When wulfenite (lead molybdenum oxide) (#88) (temperature: 900, bands: hse06, carriers: electrons, doping: 19) is calculated with AMSET without the carriers' screening of phonons (r²SCAN's bands fitted to HSE06's, with spin-orbit coupling), the S (AMSET, n$_e$ = 10¹⁹ cm⁻³, T = 900 K) is -548 uV/K, the AMSET-calculated power factor (PF) at 900 K, maximised over electron concentration is 4.6 μW/(cm K²), the AMSET power factor at 900 K and optimal electron doping along the most favourable axis is 6.5 μW/(cm K²), the n-type power factor anisotropy at 900 K (AMSET, best-axis peak over worst-axis value at the same doping) is 7.0 and the peak dimensionless figure of merit for electron carriers at 900 K with an assumed phonon thermal conductivity κ$_{ph}$ is 0.37.
When Bi$_6$TeO$_{12}$ (#148) (temperature: 900, bands: hse06, carriers: electrons, doping: 19) is calculated with AMSET without the carriers' screening of phonons (r²SCAN's bands fitted to HSE06's, with spin-orbit coupling), the S (AMSET, n$_e$ = 10¹⁹ cm⁻³, T = 900 K) is -496 uV/K, the AMSET-calculated power factor (PF) at 900 K, maximised over electron concentration is 2.6 μW/(cm K²), the AMSET power factor at 900 K and optimal electron doping along the most favourable axis is 3.5 μW/(cm K²), the n-type power factor anisotropy at 900 K (AMSET, best-axis peak over worst-axis value at the same doping) is 1.7 and the peak dimensionless figure of merit for electron carriers at 900 K with an assumed phonon thermal conductivity κ$_{ph}$ is 0.22.